According to r²SCAN, KNpAs2O8 in C2/m, #12 has a magnetic moment of 2.00 μB/formula unit.

At the r²SCAN+U+rVV10 level, Rb3CrBr6 in R-3c shows a magnetic moment of 3.0 μB/formula unit.

According to r²SCAN, Na4GaAlTa2O10 in Pmc21 has a magnetic moment of 0.00 μB/formula unit.

At the GGA-PBE level, beta-AlAgO2 shows a magnetic moment of 0.00 μB/formula unit.